compound  space group  functional  result
Fe1 Ga1 Ir1  Pnma  r2SCAN+rVV10  unit-cell volume 161.8 Å³; number of formula units Z 4; volume per atom 13.48 Å³
MgLaYO4  I4mm  DFT (PBE)  cell volume V 182.5 Å³; number of atoms in the cell 14
Be4 Mg1 O5  R3m  DFT (r2SCAN)  volume of the conventional unit cell (hexagonal axes, 30 atoms) 227.1 Å³
O2 Sn1  Pmn2_1  MACE-MPA-0+D3(BJ) (machine-learned potential)  cell volume V 68.94 Å³; number of atoms in the cell 6
Cd1 Hg1 O2  C2/m  r2SCAN+rVV10  unit cell volume 120.7 Å³; number of formula units Z 2
S1 Se1 Sr2  R-3m  PET-OMAD-S (machine-learned potential)  unit cell volume (hexagonal axes) 337.8 Å³; number of formula units Z 3
C1 N1 Ti1 Zr1  P4/mmm  SevenNet-0 (machine-learned potential)  unit cell volume 46.02 Å³; number of atoms in the cell 4
Co8 Fe1  I4/mmm  r2SCAN+rVV10  cell volume 197.6 Å³; number of atoms in the cell 18; volume per atom 10.98 Å³